{"compound": "PbGeSi6", "space_group": "Cm, no. 8", "method": "MACE-MPA-0 (machine-learned potential)", "volume of the conventional unit cell (Z = 2) [Å³]": 366.1}
{"compound": "Ta2VMnCo2", "space_group": "C2/m", "method": "r2SCAN", "remark": "doubtful", "cell volume V (Z = 2) [Å³]": 160.8}
{"compound": "PbTiO3", "space_group": "Amm2, no. 38", "method": "PBE", "cell volume V [Å³]": 130.6, "number of atoms in the cell": 10, "volume per atom [Å³]": 13.06}
{"compound": "Cu8In6RhSnO16", "space_group": "P1, no. 1", "method": "r2SCAN", "volume of the conventional unit cell [Å³]": 431.4, "number of formula units Z": 1, "volume per atom [Å³]": 13.48}
{"compound": "NaZr4Ga2N2", "space_group": "P3m1, no. 156", "method": "r2SCAN+rVV10", "unit cell volume (27 atoms) [Å³]": 474.4}
{"compound": "Ag2ZnSnS4", "space_group": "I-42m, no. 121", "method": "LDA", "volume of the conventional unit cell [Å³]": 345.9, "number of formula units Z": 2}
{"compound": "tetragonal TiRh", "method": "HSE06", "volume of the conventional unit cell [Å³]": 29.20, "number of atoms in the cell": 2, "volume per atom [Å³]": 14.60}
{"compound": "Cu12AlAg3", "space_group": "Immm, no. 71", "method": "r2SCAN", "volume of the conventional unit cell (32 atoms) [Å³]": 408.8, "volume per atom [Å³]": 12.78}
{"compound": "NaMnF4", "space_group": "P2_1/c, no. 14", "method": "r2SCAN", "cell volume (12 atoms) [Å³]": 152.6, "volume per atom [Å³]": 12.72}
{"compound": "hexagonal-diamond Ge", "space_group": "P63/mmc", "method": "r2SCAN", "unit cell volume [Å³]": 91.51, "number of atoms in the cell": 4}
{"compound": "Lu3ZrTe4", "space_group": "Pm-3m", "method": "PBEsol", "unit cell volume [Å³]": 206.6, "number of atoms in the cell": 8, "volume per atom [Å³]": 25.83}
{"compound": "MgCd2Sc6Al3", "space_group": "C2/m", "method": "r2SCAN+SOC", "volume of the conventional unit cell (Z = 2) [Å³]": 496.3}
{"compound": "Sr2Pd3ZnGe4", "space_group": "P-4m2, no. 115", "method": "r2SCAN", "unit-cell volume [Å³]": 198.5, "number of formula units Z": 1, "volume per atom [Å³]": 19.85}
{"compound": "BaPbRu2O6", "space_group": "Imm2, no. 44", "method": "AM05", "volume of the conventional unit cell [Å³]": 250.7, "number of atoms in the cell": 20}
{"compound": "C15 ScAl2", "space_group": "Fd-3m, no. 227", "method": "SevenNet-l3i5 (machine-learned potential)", "unit cell volume [Å³]": 436.2, "number of atoms in the cell": 24, "volume per atom [Å³]": 18.18}
{"compound": "B6S", "space_group": "Pmna", "method": "r2SCAN", "conventional cell volume (28 atoms) [Å³]": 252.8}